DFT results

crystal & space group & theory & result \\
\hline
C22H24CuN6O10 & P-1 & r2SCAN+rVV10 & m$_{e}$* 48.00 m_e \\
Ra2AmOsO6 & Fm-3m & r2SCAN meta-GGA & local magnetic moment on Am 5.13 μB; local magnetic moment on Os -1.29 μB; local magnetic moment on O -0.12 μB \\
Ga$_{2}$AuMg$_{6}$ & P$\bar{6}$2m, hexagonal & r2SCAN meta-GGA & Fermi-level DOS projected onto Au 5d orbitals (per eV per Au atom) 0.029; Fermi-level DOS projected onto Ga 4s orbitals (per eV per Ga atom) 0.043; Fermi-level DOS projected onto Ga 4p orbitals (per eV per Ga atom) 0.77 \\
HfAgRbS$_{3}$ & P2$_{1}$/m, monoclinic & HSE06 hybrid DFT & calculated lowest direct bandgap 1.90 eV; calculated band gap with SOC 1.84 eV; calculated min. direct gap (incl. SOC) 1.90 eV \\